formula	space group	theory	remark	result
lithium thioantimonite (Li3SbS3)	#160	r2SCAN+rVV10	-	total spin moment 0.00 μB per formula unit
NbRuCo3Cu3	#115	DFT (PBE)	another spin order may be lower	magnetic moment per formula unit 3.74 μB
Ba7MgW8N24	P1	HSE06 hybrid DFT	-	magnetic moment 0.00 μB/formula unit
Y2Rh3Al	R-3m	r2SCAN meta-GGA	-	magnetic moment 0.00 μB per formula unit
Ga2Se5	#18	r2SCANh	-	total magnetic moment 0.00 μB/formula unit
FeCu2Al4	#139	r2SCAN meta-GGA	-	total magnetization per formula unit 0.00 Bohr magnetons
AlTaO4	C2/m	DFT (PBE)	-	magnetic moment 0.00 μB/formula unit
V19S36	P1	r2SCAN meta-GGA	-	net magnetic moment 23.00 μB per formula unit
Re3Os4Pt	P-6m2	r2SCAN meta-GGA	-	total magnetization per formula unit 0.00 Bohr magnetons
CsFeTiO4	#155	r2SCAN+U	-	total magnetic moment 0.00 μB per formula unit
Heusler Co2MnTi	Fm-3m	r2SCAN meta-GGA	doubtful	magnetic moment 5.02 μB per formula unit
Co5Fe	#65	DFT (PBEsol)	-	magnetic moment 10.54 μB/formula unit
Sr3O(CO4)	#140	r2SCAN meta-GGA	-	total spin moment per formula unit 0.00 μB
BaGd2O4	Pnma	HSE06 hybrid DFT	-	net magnetic moment 0.00 μB per formula unit
SrCu2Si	#166	r2SCAN meta-GGA	-	net magnetic moment 0.00 μB per formula unit
CaTiOsO6	#5	r2SCAN meta-GGA	-	total magnetization per formula unit 0.00 Bohr magnetons
NaWSbO6	#1	r2SCAN meta-GGA	-	total spin moment 0.00 μB per formula unit
KV2Cl6	#162	DFT-LDA	another spin order may be lower	total magnetic moment per formula unit 5.00 μB
TiGeO4	#65	r2SCAN+rVV10	-	total magnetic moment 0.00 μB/formula unit
α-iodic acid	-	r2SCAN+rVV10	-	net magnetic moment 0.00 μB/formula unit
Sr3NiTc2O9	#164	r2SCAN+U	-	magnetic moment per formula unit 0.00 μB
barium hexaferrite (BaFe12O19)	-	r2SCAN+U	-	total spin moment per formula unit 20.00 μB
K4MgBr6	R-3c	r2SCAN+rVV10	-	magnetic moment 0.00 μB per formula unit
Ca3V2Si3O12	#2	r2SCAN+U	-	total magnetic moment 4.0 μB per formula unit
caesium metavanadate (CsVO3)	#57	r2SCAN+rVV10	-	net magnetic moment 0.00 μB per formula unit
NaCdPuCl6	#163	r2SCAN+rVV10	-	total spin moment per formula unit 5.00 μB
Mn3Fe3Sn2	#187	DFT (PBE)	another spin order may be lower	magnetic moment per formula unit 11.10 μB
ZrNbFe2	#123	rMS-RPBEl	doubtful; another spin order may be lower	total magnetic moment 1.33 μB/formula unit
CdMn5Se6	C2/m	DFT-LDA	not the ground state	magnetic moment per formula unit 21.71 μB
CoGeMoSe6	P63mc	r2SCAN+rVV10	-	net moment per formula unit 0.00 μB
Ba2CaI6	#71	r2SCAN+rVV10	-	total spin moment 0.00 μB per formula unit
Na2InNpCl8	#2	r2SCAN+rVV10	-	magnetic moment 4.00 μB per formula unit